WC run on trigonal InGa2As2Sb (P3m1, no. 156) finished: unit cell volume (Z = 1) = 162.6 Å³, volume per atom = 27.11 Å³
r2SCAN+rVV10 run on chalcopyrite copper aluminium disulphide finished: conventional cell volume = 291.0 Å³, number of formula units Z = 4
r2SCAN+rVV10 run on monoclinic PbPtBr6 (C2/c, no. 15) finished: unit cell volume (Z = 4) = 947.5 Å³
r²SCAN run on SrRhCuZn (R3m) finished: volume of the conventional unit cell (hexagonal axes) = 251.6 Å³, number of atoms in the cell = 12
PET-OMAD-S+D3(BJ) (machine-learned potential) run on orthorhombic caesium lead bromide (Pnma, no. 62) finished: unit-cell volume (Z = 4) = 685.3 Å³
PBEsol run on vanadium aluminium carbide MAX phase finished: cell volume = 93.66 Å³, number of atoms in the cell = 8, volume per atom = 11.71 Å³
PBE+D3(BJ) run on hexagonal Ba2CuSe3 (P-6, no. 174) finished: unit cell volume = 232.4 Å³, number of formula units Z = 1, volume per atom = 38.73 Å³
r²SCAN run on triclinic Bi2Te3S (P1, no. 1) finished: unit cell volume = 215.9 Å³, number of atoms in the cell = 6, volume per atom = 35.98 Å³
MACE-MPA-0 (machine-learned potential) run on orthorhombic PtPdSi2 (Pmn21, no. 31) finished: unit cell volume = 119.6 Å³, number of atoms in the cell = 8, volume per atom = 14.95 Å³
r2SCAN+rVV10 run on orthorhombic Ca2FeO3 (Immm, no. 71) (remark: not the ground state) finished: unit cell volume (12 atoms) = 147.2 Å³
PBEsol run on tetragonal K2PbCdCl6 (P4/mmm, no. 123) finished: cell volume V (10 atoms) = 315.3 Å³
optB86b-vdW run on tetragonal CdPt5As (P4/mmm, no. 123) finished: cell volume = 115.7 Å³, number of formula units Z = 1, volume per atom = 16.54 Å³
MACE-MPA-0 (machine-learned potential) run on Hf2Nb2Zn (I4/mmm) finished: volume of the unit cell = 191.1 Å³, number of formula units Z = 2
PET-OMat-S+D3(BJ) (machine-learned potential) run on monoclinic MoSTe (Cm, no. 8) finished: conventional cell volume (18 atoms) = 378.9 Å³
PET-OMat-S (machine-learned potential) run on monoclinic Au2CuInSn4 (P2/m, no. 10) finished: unit-cell volume = 194.4 Å³, number of atoms in the cell = 8, volume per atom = 24.31 Å³
r2SCAN+rVV10 run on cubic La3IrI3 (I4132, no. 214) finished: conventional cell volume = 1981 Å³, number of formula units Z = 8